{"formula": "SrAcIn", "sg": "I4mm", "xc": "DFT-PBEsol", "total spin moment [μB/formula unit]": 0.00}
{"formula": "InSiTe3", "sg": "P-31m", "xc": "r2SCAN+rVV10", "net moment [μB/formula unit]": 0.00}
{"formula": "CuZnO2", "sg": "P-4m2", "xc": "DFT-PBEsol", "total magnetic moment per formula unit [μB]": 0.77}
{"formula": "Mg2CoCu3O6", "sg": "Pm", "xc": "DFT-r2SCAN", "remark": "another spin order may be lower", "net magnetic moment [μB per formula unit]": 5.5}
{"formula": "NaLu2AuO4", "sg": "P-3m1", "xc": "DFT-r2SCAN", "total magnetic moment per formula unit [μB]": 0.00}
{"formula": "FeZnSn2O6", "sg": "R3", "xc": "TASK", "remark": "another spin order may be lower", "magnetic moment [μB per formula unit]": 4.12}
{"formula": "Rb3MnO4", "sg": "I-42m", "xc": "TPSS", "remark": "other calculations of this phase find no net moment", "total magnetic moment per formula unit [μB]": 2.0}
{"formula": "K9Rh2O9", "sg": "P1", "xc": "DFT-r2SCAN", "net moment per formula unit [μB]": 7.0}
{"formula": "Bi3S5", "sg": "P1", "xc": "r2SCAN+rVV10", "magnetic moment [μB/formula unit]": 0.00}
{"formula": "Ag24SeS7F8", "sg": "R3", "xc": "DFT-r2SCAN", "magnetic moment [μB per formula unit]": 0.00}
{"formula": "ZrSF2", "sg": "Pmma", "xc": "DFT-r2SCAN", "total spin moment [μB per formula unit]": 0.00}
{"formula": "Gd2(CN2)3", "sg": "R-3c", "xc": "DFT-r2SCAN", "magnetic moment [μB/formula unit]": 0.00}
{"formula": "ZnMnO2", "sg": "I-42d", "xc": "r2SCAN+U", "total magnetic moment per formula unit [μB]": 0.00}
{"formula": "KSc5O2", "sg": "P-6m2", "xc": "DFT-r2SCAN", "remark": "the magnetic order is undecided", "total magnetic moment per formula unit [μB]": 0.74}
{"formula": "PbAm2Si2S8", "sg": "Cc", "xc": "DFT-r2SCAN", "total magnetic moment [μB per formula unit]": 12.00}
{"formula": "Zr3CAs", "sg": "Cmcm", "xc": "DFT-r2SCAN", "magnetic moment [μB/formula unit]": 0.00}
{"formula": "MgTi2N2", "sg": "P4/nmm", "xc": "DFT-r2SCAN", "total magnetic moment [μB per formula unit]": 0.00}
{"formula": "W5Ni2Rh3Ir6", "sg": "Pm", "xc": "DFT-r2SCAN", "magnetic moment [μB per formula unit]": 0.00}
{"formula": "BaMo2O4", "sg": "I41/amd", "xc": "DFT-r2SCAN", "magnetic moment [μB per formula unit]": 0.00}
{"formula": "TmAsS", "sg": "Pnma", "xc": "r2SCAN+rVV10", "remark": "4f moments left out", "total magnetic moment per formula unit [μB]": 0.00}
{"formula": "Fe2Pd4Ni5", "sg": "C2/m", "xc": "DFT-HSE06", "remark": "doubtful: the cells may be in different spin or electronic states, so their differences needn't come from the stated change; another spin order may be lower", "total magnetic moment [μB/formula unit]": 12.48}
{"formula": "MnF2", "sg": "P-31m", "xc": "r2SCAN+U", "total magnetic moment [μB per formula unit]": 1.67}
{"formula": "Sr2Ca2Mn9O17", "sg": "C2", "xc": "DFT-r2SCAN", "remark": "another spin order may be lower", "magnetic moment per formula unit [μB]": 36.99}
{"formula": "Sc3MgRu2", "sg": "P4/mmm", "xc": "DFT-PBEsol", "magnetic moment [μB/formula unit]": 0.00}
{"formula": "Sr6Ge2NS", "sg": "P21/c", "xc": "r2SCAN+rVV10", "total spin moment [μB per formula unit]": 1.0}
{"formula": "BaNi2H6", "sg": "P6/mmm", "xc": "DFT-r2SCAN", "total spin moment per formula unit [μB]": 0.00}
{"formula": "Al2TaSe4", "sg": "P-3m1", "xc": "r2SCAN+rVV10", "magnetic moment per formula unit [μB]": 0.00}
{"formula": "CaCd3O4", "sg": "Cmmm", "xc": "DFT-HSE06", "magnetic moment [μB/formula unit]": 0.00}
{"formula": "Cr2S2BrCl", "sg": "P3m1", "xc": "r2SCAN+rVV10", "magnetic moment [μB/formula unit]": 6.0}
{"formula": "RuCo2Ir2ZnGa2", "sg": "P4mm", "xc": "optB88-vdW", "remark": "another spin order may be lower", "total magnetic moment [μB per formula unit]": 4.16}
{"formula": "Sr3N2H4", "sg": "R-3m", "xc": "r2SCAN+rVV10", "magnetic moment [μB/formula unit]": 0.00}
{"formula": "Rb3Sb2Br9", "sg": "P-3m1", "xc": "HSEsol", "total magnetic moment [μB per formula unit]": 0.00}